Computed values

Crystal	Symmetry	Theory	Longitudinal acoustic velocity (v<sub>L</sub>) [km/s]	Shear wave velocity [km/s]	T<sub>D</sub> [K]	expt.
PtAs<sub>2</sub>	Pa-3, no. 205	OFR2	5.10	2.97	373	Debye temperature 325 K (approximate)
Os<sub>2</sub>KO<sub>6</sub>	Fd-3m, no. 227	r2SCAN+D3	5.92	3.47	473	Debye temperature 280 K (β-pyrochlore)